Simulation summary

Ca2PdAs (Fm-3m, No. 225)
functional: r²SCAN
width of the photon-energy range with indefinite permittivity: 0.00 eV
chroma in the L*a*b* color space: 6
lightness in CIE L*a*b* colour space: 75
CIE a*: -2
b* value: -6
lowest principal plasma energy: 4.18 eV

CoIrB2 (Pmc21, No. 26)
functional: r²SCAN
width of the photon-energy range with indefinite permittivity: 0.00 eV
chroma in the L*a*b* color space: 2
lightness in CIE L*a*b* colour space: 79
CIE a*: 1
b* value: 1
lowest principal plasma energy: 1.51 eV